Task: estimate the PET-OMAD-S (machine-learned potential) result for Ir5Cu2 (space group Immm).
Answer: unit cell volume 187.3 Å³ and number of atoms in the cell 14

Task: estimate the DFT (PBEsol) result for MgAg2SnS4 (space group P-42m).
Answer: unit cell volume 185.5 Å³ and number of atoms in the cell 8

Task: estimate the DFT (PBE) result for PuB (space group I4/mmm).
Answer: unit cell volume 68.32 Å³, number of formula units Z 2 and volume per atom 17.08 Å³

Task: estimate the CHGNet 0.3.0 (machine-learned potential) result for LiGaSeS (space group I212121).
Answer: unit cell volume (16 atoms) 357.2 Å³

Task: estimate the PET-OMAD-S (machine-learned potential) result for In4Ga2Al2Sb5As3 (space group Pm).
Answer: unit cell volume 467.8 Å³ and number of formula units Z 1

Q: What does DFT (r2SCAN) give for Hf2V (space group C2/m)?
A: The unit cell volume (Z = 4) is 231.0 Å³.

Task: estimate the MACE-MPA-0 (machine-learned potential) result for Zr2GeSiO8 (space group Pmmm).
Answer: unit cell volume (12 atoms) 134.7 Å³

Task: estimate the r²SCAN-L result for Ti3MoAl2 (space group P4/mmm).
Answer: unit cell volume (Z = 1) 96.09 Å³

Q: What does r²SCANh give for Ruddlesden-Popper strontium orthostannate (space group I4/mmm)?
A: The unit cell volume is 206.1 Å³, the number of formula units Z is 2 and the volume per atom is 14.72 Å³.

Task: estimate the SevenNet-0 (machine-learned potential) result for AgNiAsCl (space group R3m) (remark: doubtful: it relaxed to a cell whose proportions differ from the given one's by over 8%).
Answer: unit cell volume (hexagonal axes) 215.3 Å³ and number of formula units Z 3

Task: estimate the HSEsol result for GeV4S8 (space group F-43m).
Answer: unit cell volume (52 atoms) 912.1 Å³ and volume per atom 17.54 Å³

Task: estimate the DFT (r2SCAN) result for MgZn2-type TiZn2.
Answer: unit cell volume (Z = 4) 177.0 Å³ and volume per atom 14.75 Å³

Task: estimate the DFT (PBE) result for BaMgZn (space group Pnma).
Answer: unit cell volume 368.9 Å³, number of atoms in the cell 12 and volume per atom 30.74 Å³

Q: What does DFT (r2SCAN) give for ScHfSi (space group Ima2)?
A: The unit cell volume (Z = 4) is 230.3 Å³.

Task: estimate the DFT (PBEsol) result for Si2GeN4 (space group P2_1/m).
Answer: unit cell volume 155.1 Å³, number of formula units Z 2 and volume per atom 11.08 Å³

Q: What does SOGGA give for La2RhSe (space group R-3m)?
A: The unit cell volume (hexagonal axes) is 315.0 Å³ and the number of formula units Z is 3.

Q: What does PET-MAD-S 1.6 (machine-learned potential) give for GeC (germanium carbide) (space group R-3m)?
A: The unit cell volume (hexagonal axes) is 146.7 Å³ and the number of atoms in the cell is 12.

Q: What does DFT (r2SCAN) give for RbCuHfS3 (space group Cmcm)?
A: The unit cell volume is 538.6 Å³, the number of formula units Z is 4 and the volume per atom is 22.44 Å³.

Q: What does DFT (r2SCAN) give for TaNbRh2Pt2Zn2 (space group C222)?
A: The unit cell volume is 237.9 Å³ and the number of formula units Z is 2.

Task: estimate the r²SCAN+rVV10 result for LiFeScS3 (space group R3c).
Answer: unit cell volume (hexagonal axes) 599.4 Å³, number of atoms in the cell 36 and volume per atom 16.65 Å³

Q: What does DFT (r2SCAN) give for Cu4Zn2SiGeS8 (space group C2)?
A: The unit cell volume is 582.9 Å³ and the number of formula units Z is 2.

Task: estimate the DFT (PBEsol) result for Sc2HfNbGe2 (space group P-4m2).
Answer: unit cell volume 115.1 Å³ and number of formula units Z 1

Q: What does N12 give for NiAuCu2Sn8 (space group I4/mmm)?
A: The unit cell volume (24 atoms) is 532.0 Å³ and the volume per atom is 22.17 Å³.

Q: What does DFT (PBEsol) give for Hf5ZrN6 (space group C2/m)?
A: The unit cell volume is 273.7 Å³, the number of formula units Z is 2 and the volume per atom is 11.40 Å³.

Task: estimate the DFT (PBEsol) result for w-boron nitride.
Answer: unit cell volume (4 atoms) 23.53 Å³

Q: What does DFT (r2SCAN) give for KCdP (space group P6_3/mmc)?
A: The unit cell volume (6 atoms) is 166.5 Å³.

Task: estimate the r²SCAN+rVV10 result for Na2BiSb (space group P4/mmm).
Answer: unit cell volume 106.2 Å³, number of atoms in the cell 4 and volume per atom 26.55 Å³

Q: What does PBE+U give for SrV2P4O14 (space group P-1)?
A: The unit cell volume is 272.8 Å³, the number of atoms in the cell is 21 and the volume per atom is 12.99 Å³.

Q: What does DFT (PBE) give for As (arsenic) (space group I4_1/amd)?
A: The unit cell volume (4 atoms) is 81.12 Å³ and the volume per atom is 20.28 Å³.

Q: What does DFT (r2SCAN) give for Sc3As2 (space group P4/m)?
A: The unit cell volume is 413.8 Å³ and the number of formula units Z is 4.

Q: What does DFT (PBE) give for Sn2CO6 (space group C222)?
A: The unit cell volume is 302.8 Å³ and the number of formula units Z is 2.

Task: estimate the HSE06+D3 result for Cu2ZnIn2S5 (space group C222).
Answer: unit cell volume 814.0 Å³, number of atoms in the cell 40 and volume per atom 20.35 Å³